Simulation summary

Formula  Symmetry  Theory  Remark  Result
Na2TlOsBr8  No. 10  r2SCAN+rVV10  -  mean spins with what they induce (Os) 1 μB
MgFeRuP2  No. 119  r²SCAN  The state that began with all its spins parallel has lost its moments, and lies 21 meV per spin above this order in r2SCAN, which is far less than parallel spins do in the model. So its spins don't follow the model, and none of these values can be relied on  mean spins with what they induce (Fe) 0.92 μB